First-principles data

Calculations on In3PAsSb [#6] (-1.2% axial strain in the [100] direction) with r2SCAN meta-GGA (remark: doubtful) yield an extinction coefficient at 589 nm of 1.034.
Calculations on CaReF6 [#148] (-0.8% axial strain in the [0001] direction) with HSE06 hybrid DFT yield an extinction coefficient at 589 nm of 0.000.